DFT results

r²SCAN+rVV10 predicts that Mn3Cr3Te8 [R-3m] has a Vzz at the Cr nucleus of -0.96 ×10²¹ V/m², an EFG asymmetry (Cr) of 0.81, an absolute value of eQV_zz/h at the chromium nucleus of 3.49 MHz and a highest pure quadrupole resonance frequency of chromium of 1.92 MHz.

BEEF-vdW predicts that GeSb2Te4 [R3m] (+2.25% shear strain between [1-100] and [0001]) has a calculated E_gap of 0.30 eV.

r²SCAN predicts that TlCdAlF6 [Imma, #74] has an atomic volume of 14.8 Å³/atom.

r²SCAN+rVV10 gives TlH2Br3 [C2/c, #15] an electron effective mass of 0.72 m_0.